{"compound": "C22H36F8I2N2O2", "space_group": "P-1, no. 2", "method": "r2SCAN+rVV10", "O-projected spin moment magnitude from a calculation with spin-orbit coupling [Bohr magnetons]": 0.22, "N-projected spin moment magnitude from a calculation with spin-orbit coupling [Bohr magnetons]": 0.25}
{"compound": "As2CeLiZn", "space_group": "P3m1, no. 156", "method": "DFT (r2SCAN)", "E above hull [meV/atom]": 16, "cohesion energy [eV per atom]": 3.61, "D_calc [g/cm^3]": 5.55}
{"compound": "Bi2Ca2O2S3", "space_group": "C2/m, no. 12", "method": "HSE06 with spin–orbit coupling", "ratio of electrical conductivity to relaxation time along the highest-conductivity axis at 900 K without doping [×10¹⁸ per Ω m s]": 0.00026, "undoped σ/τ along the second-best conducting axis at 900 K [×10¹⁸ per Ω m s]": 7.9e-05, "smallest principal value of intrinsic σ/τ at 900 K [×10¹⁸ per Ω m s]": 3.1e-05}
{"compound": "NiSn", "space_group": "C2/m, no. 12", "method": "DFT (r2SCAN)", "bulk modulus B_0 [GPa]": 129}